{"compound": "orthorhombic Mg3HfTi2Ir3Al3", "space_group": "Imm2, no. 44", "method": "r2SCAN", "average high-frequency dielectric constant": 18.11, "polarization-averaged long-wavelength refractive index": 4.256}
{"compound": "Na3Ag3CuF8", "space_group": "C2/m", "method": "r2SCAN", "energy above the ground-state hull [meV atom⁻¹]": 30, "cohesive energy (E_coh) [eV atom⁻¹]": 3.52, "volumetric mass density [g/cc]": 4.80}
{"compound": "inverse perovskite Sr3SnO", "system": "-1.2% biaxial strain in the (001) plane", "method": "LDA", "strain energy per atom [meV atom⁻¹]": 3.009, "mean in-plane stress (negative in compression) [GPa]": -1.569}
{"compound": "InHgO", "space_group": "Cmme", "method": "PBEsol", "formation energy per atom [eV atom⁻¹]": -0.2}
{"compound": "orthorhombic TaNbNi", "space_group": "Fmmm, no. 69", "method": "SevenNet-l3i5 (machine-learned potential)", "minimum optical phonon frequency ω_min at the Γ point (imaginary modes negative) [cm⁻¹]": 89.54}
{"compound": "monoclinic AcIrH4", "space_group": "C2/c, no. 15", "method": "r2SCAN shifted to the HSE06 gap", "principal refractive index at 589 nm (37° from a)": 2.85, "refractive index along the b axis at 589 nm": 2.96, "n (λ = 589 nm, E at 21° to c)": 3.67}
{"compound": "trigonal Mo3TiV2C6", "space_group": "P3m1, no. 156", "method": "optPBE-vdW", "N(E) within ~0.4 eV of E_F [states/eV per atom]": 0.568}
{"compound": "monolayer α-In2Se3 (octahedral In down) on Pt(100)", "method": "r2SCAN+rVV10", "remark": "the sheet didn't stay whole", "ideal work of separation (unrelaxed) [J m⁻²]": 2.91, "equilibrium interlayer distance d_eq [Å]": 2.04, "work function Φ of the contact [eV]": 5.80, "change in vacuum level upon adsorption of the 2D material [eV]": -0.751}
{"compound": "La2Pt9Ga16", "space_group": "Immm", "method": "r2SCAN", "N(E_F) [per eV per atom]": 0.31}
{"compound": "half-Heusler YNiSb", "method": "r2SCAN", "energy above the ground-state hull [meV atom⁻¹]": 0.0, "cohesive energy (E_coh) [eV atom⁻¹]": 4.76, "volumetric mass density [g/cc]": 7.05, "ΔH_f (incl. SOC) [eV atom⁻¹]": -0.988}
{"compound": "monoclinic Cu2SiSe3(010)/cubic indium arsenide (110)", "method": "r2SCAN+rVV10 with HSE06 band edges", "valence band lineup (Cu2SiSe3 measured from InAs) [eV]": -0.09, "conduction band lineup (Cu2SiSe3 measured from InAs) [eV]": 1.03}
{"compound": "monoclinic Y5O4F7", "space_group": "C2, no. 5", "method": "r2SCAN", "m_h* along b [m_0]": 0.75, "m_h* along c [m_0]": 17}